PBEsol+DMFT gives L12 TaCo<sub>3</sub> a largest local d moment surviving at long times in the paramagnet of 0.214 μ_B, a maximum equal-time d-shell moment of 1.439 μ_B and a quasi-particle mass in units of the bare band mass of 1.480.

SOGGA gives the YNiGa<sub>2</sub> (0 0 1) surface (No. 63) (13.1-Å-thick slab) a calculated energy gap of 0.0 eV.